DFT results

We ran r²SCAN+U on BaMn(BO3)2 (R-3, No. 148) and found that its Neel temperature is 27 K, its mean field temperature is 43 K, its Curie Weiss temperature is 41 K, its magnon bandwidth is 11 meV, its fastest magnon speed is 0.70 km/s and its slowest magnon speed is 0.20 km/s.
We ran HSE12 on the (1 0 0) surface of BaMgY2O5 (Immm, No. 71) (7.5-Å-thick slab) and found that its surface electron affinity is 1.17 eV.